DFT results

Calculations on CB electrons in CaTiWO6 [P-31c, trigonal] with HSE06+SOC (remark: The electrons are so heavy that they may hop rather than move in bands, which the calculation assumes) yield a thermopower at 300 K for a doping level of 1e+18 cm⁻³ of -799 uV/K, a thermopower at 300 K for a doping level of 1e+19 cm⁻³ of -600 uV/K, a thermopower at 300 K for a doping level of 1e+20 cm⁻³ of -403 uV/K and a thermopower at 300 K for a doping level of 1e+21 cm⁻³ of -213 uV/K.